Task: estimate the EAM (force field) result for Ti2Ag (I4/mmm, no. 139).
Answer: lowest optical-branch frequency at the BZ center (negative for an imaginary mode) 111.7 cm⁻¹

Q: What does DFT (r2SCAN) give for Ti6SnBi (Pm-3, no. 200)?
A: The calculated band-gap energy is 0.00 eV.

Q: What does DFT (r2SCAN) give for electrons trapped by the film itself in amorphous Al2O3 (⟨…⟩ over sites) (remark: the same calculation in HSE06 failed its lab check; a learned potential made the glass)?
A: The transition level ε(0/1−) measured from the VBM is 4.84 eV, the transition level ε(1−/2−) measured from the VBM is 4.18 eV and the transition level ε(0/2−) measured from the VBM is 4.51 eV.

Task: estimate the DFT (r2SCAN) result for Ca4LaIn5 (P4/mmm, no. 123).
Answer: nearest-neighbour Ca–In distance 3.31 Å and nearest-neighbour La–In distance 3.43 Å

Task: estimate the r²SCAN+U result for Cu2NiF6 (C2/m, no. 12).
Answer: energy above hull (E_hull) 40 meV atom⁻¹ and theoretical density 4.96 g cm⁻³

Task: estimate the r²SCAN+rVV10 result for CsLi2TeCl (I4mm).
Answer: energy offset between the first and second valence bands 0.12 eV

Q: What does DFT (r2SCAN) give for LaAg3Al2 (P6/mmm)?
A: The plasma frequency ω_p is 4.46 eV, the root-mean-square Fermi velocity is 5.49 ×10⁵ m/s, the ρ_0λ product is 14.4 ×10⁻¹⁶ Ω m², the min. plasma freq. is 4.01 eV, the Drude plasma energy (maximum over directions) is 5.25 eV and the resistivity scaling figure of merit ρλ for the best axis is 11.2 ×10⁻¹⁶ Ω m².

Task: estimate the DFT (r2SCAN) result for Ga2B4N3P3 (C222, no. 21) (with the lattice vectors of Al2B4N3P3).
Answer: calculated band-gap energy 0.56 eV

Task: estimate the r²SCAN+rVV10 result for tetragonal AlInAs2(001) [zincblende (100)] on cubic CdS(100), lattice match 2.
Answer: minimum distance across the interface 2.40 Å

Task: estimate the hybrid DFT (HSE06) result for CdVSbO6 (P-31c, no. 163).
Answer: calculated minimum direct energy gap 3.12 eV, bandgap calculated with spin–orbit coupling (SOC) 2.92 eV and calculated spin-orbit-corrected direct band-gap energy 3.11 eV

Q: What does DFT-PBEsol give for Nb2CoIrNi8 (P-4m2, no. 115) (+1.6% [100] uniaxial strain)?
A: The total magnetic moment per atom is 0.24 μB per atom.

Task: estimate the DFT (r2SCAN) result for Zn5Ga3 (P4/mmm, no. 123).
Answer: shortest Zn–Zn bond length 2.70 Å and shortest Ga–Ga bond length 2.79 Å

Q: What does DFT (r2SCAN) give for ScZr2Cu3Al3 (Amm2, no. 38)?
A: The average volume per atom is 16.5 Å³ per atom.

Q: What does r²SCAN+U and HSE06 give for BaCo2(PO4)2 (P21/c, no. 14)?
A: The ω_LO,max is 1157 cm⁻¹.

Q: What does DFT (r2SCAN) give for rhombohedral PrZnPO (calculated at 600 K)?
A: The median mean free path of heat carriers is 37 nm, the v_median of heat-carrying phonons is 2.8 km/s and the median τ_ph (heat carriers) is 12 ps.

Task: estimate the HSE06 with spin–orbit coupling result for Sr5Bi2Te2S6 (P-3m1, no. 164).
Answer: undoped electrical conductivity over relaxation time along the a axis at 300 K 1.7e-05 ×10¹⁸ per Ω m s, undoped electrical conductivity over relaxation time along the a axis at 600 K 0.012 ×10¹⁸ per Ω m s and undoped electrical conductivity over relaxation time along the a axis at 900 K 0.12 ×10¹⁸ per Ω m s

Task: estimate the r²SCAN+rVV10 with HSE06 band edges result for a F vacancy (VF) in Sn3F8 (P21/c, no. 14) (4e Wyckoff site, (x, y, z) = (0.27, 0.69, 0.46)) (remark: further charges may be stable).
Answer: E_ZPL (electron capture, initial charge +1) 2.44 eV, Franck-Condon shift d_FC for capture of an electron by a center of charge +1 1.87 eV, average phonon energy for electron capture in charge state +1 36 meV, lower bound on the electron–phonon coupling strength (Huang–Rhys S) for electron capture at defect charge +1 52.1 and classical electron capture barrier ΔE_b (initial charge +1) 0.04 eV

Task: estimate the DFT-PBEsol result for AlB2 (P6/mmm) (+2.4% uniaxial strain along [11-20]).
Answer: average volume per atom 8.6 Å³ per atom

Q: What does DFT (r2SCAN) give for RbAgS (P63/mmc, no. 194)?
A: The r2SCAN band gap without spin-orbit coupling is 0.84 eV.

Task: estimate the DFT-PBEsol result for the MnFe2Co (110) surface (Pmm2, no. 25) (5.7 Å thick film) (remark: doubtful).
Answer: spin polarisation near the Fermi level 3.33 %

Q: What does DFT (r2SCAN) give for the Hf2CuAu (100) surface (P4mm, no. 99) (HfAu termination above HfCu)?
A: The work function φ is 3.68 eV.

Task: estimate the DFT (r2SCAN) result for a largely disordered AlAu/a-HfO2 stack, with 4.5 interfacial O atoms per nm² (remark: a learned potential made the glass).
Answer: workfunction of the detached gate metal 4.986 eV

Q: What does DFT (r2SCAN) give for PaFe3B (Pm-3m, no. 221)?
A: The DOS at the Fermi level is 0.28 per eV per atom.

Task: estimate the rVV10 result for AlBN2 (Pm, no. 6) (-1% [100] uniaxial strain).
Answer: lowest optical-branch frequency at the BZ center (negative for an imaginary mode) 266.4 cm⁻¹